Calculations on Co₄FeSi₃ (Cmmm) with PBEsol+DMFT yield a γ of 50.528 mJ/(mol K²).
With PBEsol+DMFT, we obtain for MgNi₅Te₆ (P-31m) a γ of 24.46 mJ/(mol K²).
Calculations on TiAl2Si2 (P-3m1) with PBEsol+DMFT yield a γ of 3.430 mJ/(mol K²).
With PBEsol+DMFT, we obtain for RuScZn₅ (P4/mmm) (+2.4% isotropic strain within the (001) plane) a γ of 9.303 mJ/(mol K²).
With PBEsol+DMFT, we obtain for CoNi7 (Fm-3m) a γ of 197.60 mJ/(mol K²).
Calculations on Co₂Ga₃ (P-3m1) (under uniaxial strain of -1% in the [0001] direction) with PBEsol+DMFT yield a γ of 16.435 mJ/(mol K²).
With PBEsol+DMFT, we obtain for Ta₄TiW₅ (P4/mmm) a γ of 22.07 mJ/(mol K²).
With PBEsol+DMFT, we obtain for Co₄IrPt₂ (R3m) a γ of 104.02 mJ/(mol K²).